- IrPt in I4$_{1}$/amd: DFT (r2SCAN) unit cell volume (Z = 4) 117.7 Å³
- W2NiC3 in R3m: DFT (r2SCAN) unit cell volume (hexagonal axes, 18 atoms) 174.6 Å³, volume per atom 9.700 Å³
- Cr2Ni3Zn in P4/mmm: MACE-MPA-0 (machine-learned potential) conventional cell volume 138.0 Å³, number of formula units Z 2
- Co$_{6}$Fe$_{2}$NiY$_{3}$ in R$\bar{3}$m: PET-OMat-S (machine-learned potential) cell volume V (hexagonal axes) 524.2 Å³, number of atoms in the cell 36, volume per atom 14.56 Å³
- strontium orthostannate in Cmce: hybrid DFT (HSE06) cell volume V (Z = 4) 414.6 Å³
- InRh$_{3}$Sn in R$\bar{3}$m: DFT (r2SCAN) unit cell volume (hexagonal axes) 532.5 Å³, number of formula units Z 6
- HfO$_{8}$Zr$_{3}$ in I$\bar{4}$2m: DFT (PBEsol) conventional cell volume (24 atoms) 264.5 Å³, volume per atom 11.02 Å³
- TiSiO4 in P2: SevenNet-l3i5+D3(BJ) (machine-learned potential) cell volume V 275.3 Å³, number of atoms in the cell 18